Simulation summary

compound & symmetry & functional & width of hyperbolic range [eV] & mean interband ε2 from 800 to 2500 nm \\
\hline
Ca4InGa2 & R-3m & DFT-r2SCAN & 0.00 & 34 \\
Mg2Ag3Ga3 & Pmmm & DFT-r2SCAN & 0.00 & 50 \\
Ti4GaAl & P4/mmm & DFT-r2SCAN & 0.02 & 31 \\
Hf₃ZrC₂Se₂ & P3m1, trigonal & DFT-r2SCAN & 0.00 & 30 \\